NbMo2CrN4 (space group P3m1) (on the lattice of HfMo2CrN4) was studied in r2SCAN (remark: doubtful: two programs disagree under PBEsol), where its mean bond length between the Nb site and its 6 nearest neighbours equals 2.225 Å.